Computed values

crystal; symmetry; functional; result
Lu3Si; Pm-3m; PET-MAD-S 1.6 (machine-learned potential); "conventional cell volume 90.63 Å³; number of formula units Z 1; volume per atom 22.66 Å³"
ε-HfH2; I4/mmm; DFT-PBEsol; "cell volume V (6 atoms) 50.84 Å³; volume per atom 8.473 Å³"
aluminum nitride; -; PET-MAD-S 1.6 (machine-learned potential); unit-cell volume (4 atoms) 41.62 Å³
K₂ReN₃; Cmcm; DFT-r2SCAN; "unit cell volume 489.1 Å³; number of atoms in the cell 24"